Simulation summary

[PBE] trigonal MgCd2CuO4 in No. 156 (remark: another spin order may be lower): net magnetic moment = 0.65 μB/formula unit
[vdW-DF3-opt2] hexagonal Laves phase ScFe2 in No. 194: net magnetic moment per formula unit = 2.45 μB
[r2SCAN] Gd3Mg5Tl4 in P2/m: total spin moment = 0.00 μB per formula unit
[r2SCAN] ZrNb2C3 in P-3m1: magnetic moment = 0.00 μB per formula unit
[r2SCAN] orthorhombic SrThOs2Ir2B4 in No. 22: magnetic moment = 0.00 μB/formula unit
[r2SCAN] monoclinic CaCr2F10 in No. 5: total spin moment = 0.00 μB/formula unit
[r2SCAN] monoclinic Zr3FeGe3 in No. 12: net moment per formula unit = 0.00 μB
[PBE+D3] Heusler Ru2MnGa in Fm-3m (remark: in its own antiferromagnetic order): total magnetic moment = 0.00 μB/formula unit
[r2SCAN] tetragonal AgCuAl2Se4 in No. 121: magnetic moment = 0.00 μB/formula unit
[r2SCAN] orthorhombic NbPt2Cu in No. 59: net magnetic moment = 0.00 μB per formula unit
[rev-vdW-DF2] monoclinic PdGeS3 in No. 12: magnetic moment per formula unit = 0.00 μB
[r2SCAN] CsKPdC2 in C2/m: net magnetic moment per formula unit = 0.00 μB
[HSE06+D3] orthorhombic GaSbSe3 in No. 62: total spin moment = 0.00 μB per formula unit
[HSEsol] La2PN in R-3m: net moment = 0.00 μB/formula unit
[r2SCAN] trigonal KFe3SiO7 in No. 149: net moment = 0.00 μB/formula unit
[r2SCAN] monoclinic Li2AgF6 in No. 12: total spin moment = 0.00 μB/formula unit
[LDA] tetragonal Fe6Al2N in No. 123 (remark: another spin order may be lower): total spin moment = 8.44 μB/formula unit
[LDA] trigonal K2MoF6 in No. 164: magnetic moment per formula unit = 2.00 μB
[r2SCAN] monoclinic Ag3InGeO5 in No. 13: net magnetic moment = 0.00 μB/formula unit
[PBEsol] FeCo2Pt in P4/mmm: total spin moment = 6.36 μB/formula unit
[r2SCAN] triclinic Cs4NaPbNS3 in No. 2 (remark: the magnetic order is undecided): net magnetic moment = 0.5 μB/formula unit
[r2SCAN] tetragonal NaCrAs in No. 129: magnetic moment = 0.00 μB per formula unit
[r2SCAN] Pb5Te in Imm2: total magnetic moment = 0.00 μB/formula unit
[TASK] rhombohedral GdRbS2 in No. 166 (remark: other calculations of this phase find no net moment): magnetic moment = 7.0 μB/formula unit